Calculated properties

silver vanadium fluoride Ag2VF6 in P42/mnm; r2SCAN+U (remark: has imaginary modes); min. phonon freq. (imag. as negative) -40 cm⁻¹; highest phonon frequency ω_max 654 cm⁻¹; highest LO phonon frequency at Γ 654 cm⁻¹
barium zinc arsenide Ba2ZnAs2 in Ibam, T = 300 K; r2SCAN+rVV10; frequency at which the normalised accumulated lattice thermal conductivity for 100 nm crystallites reaches 50% 42 cm⁻¹; frequency at which the normalised accumulated lattice thermal conductivity for 100 nm crystallites reaches 90% 103 cm⁻¹
Sr4MgZn2 in R-3m; r2SCAN; occupation n_3d per Zn atom 10; EF-referenced center of mass of the occupied Zn 3d partial DOS -7.15 eV
strontium gallium oxide Sr4Ga2O7 in P21/c; r2SCAN; elastic tensor component C11 107 GPa; elastic tensor component C12 62.4 GPa; elastic tensor component C13 47.0 GPa; elastic tensor component C22 165 GPa; elastic tensor component C23 47.3 GPa; elastic tensor component C33 110 GPa